Calculated properties

When monoclinic Ba2Sr6Ti5Re3O24 (space group C2/m, monoclinic) is calculated with r2SCAN+U, the ΔE_f is -3.1 eV per atom. When orthorhombic CaPtZn2 (space group Cmcm, orthorhombic) is calculated with DFT-r2SCAN, the ΔE_f is -0.7 eV per atom. We ran vdW-DF3-opt1 on Sr4Ir4CdInSi2 (space group I4mm) and found that its ΔE_f is -0.5 eV per atom. We ran DFT-r2SCAN on orthorhombic Ca2Zn2In (space group Immm, orthorhombic) and found that its ΔE_f is -0.4 eV per atom. When trigonal NaLaCdCl6 (space group P-31c, trigonal) is calculated with r2SCAN+rVV10, the ΔE_f is -2.2 eV per atom. When tetragonal VMnIn2 (space group P4/mmm, tetragonal) is calculated with DFT-r2SCAN, the ΔE_f is 0.0 eV per atom. We ran DFT-r2SCAN on tetragonal Ag2MgO4 (space group I4_1/a, tetragonal) and found that its ΔE_f is -0.9 eV per atom. When BaLu2Ag3 (space group P4/mmm) is calculated with DFT (LDA) (remark: doubtful: it includes the strain energy of another functional's geometry), the ΔE_f is -0.3 eV per atom. We ran TM on BaBe2PAs (space group I4mm) and found that its ΔE_f is -0.7 eV per atom. We ran DFT-PBEsol on monoclinic Ru2RhNi (space group P2/m, monoclinic) and found that its ΔE_f is 0.1 eV per atom. When orthorhombic Mo2Co3RhCu2 (space group C222, orthorhombic) is calculated with DFT (LDA) (remark: doubtful: it includes the strain energy of another functional's geometry), the ΔE_f is 0.0 eV per atom. We ran MS2 on LaAuSbBi (space group Pmm2) (remark: doubtful: it includes the strain energy of another functional's geometry) and found that its ΔE_f is -0.8 eV per atom.